First-principles data

We ran PBEsol on orthorhombic nickel monosilicide in Pnma, #62 (ε_biax = -1% in the (100) plane) and found that its softest optical mode frequency at q = 0 (negative if unstable) is 164.2 cm-1.
We ran BEEF-vdW on K2CdSiS4 in I-42m, #121 and found that its softest optical mode frequency at q = 0 (negative if unstable) is 67.14 cm-1.
When Ga3In2P4Sb in Imm2, #44 is calculated with r2SCAN, the softest optical mode frequency at q = 0 (negative if unstable) is 40.26 cm-1.
When IrRhCdGa in F-43m is calculated with HSE06, the softest optical mode frequency at q = 0 (negative if unstable) is 150.8 cm-1.
When TlGeGaF6 in P3 is calculated with PBEsol, the softest optical mode frequency at q = 0 (negative if unstable) is 49.53 cm-1, the relative permittivity ε_r (electronic contribution, averaged over directions) is 2.725, the polarization-averaged long-wavelength refractive index is 1.651 and the signed birefringence (n_ε − n_ω) is -0.059.
When thortveitite-type Sc2Ge2O7 in C2/m is calculated with rigid-ion Morse (force field), the softest optical mode frequency at q = 0 (negative if unstable) is 128.6 cm-1.
When MnCoLi2 in P4/mmm, #123 is calculated with PBEsol, the softest optical mode frequency at q = 0 (negative if unstable) is 134.0 cm-1.
When Ti2Ru3Al in P4/mmm, #123 (ε_biax = +2.4% in the (001) plane) is calculated with PBEsol, the softest optical mode frequency at q = 0 (negative if unstable) is 107.1 cm-1.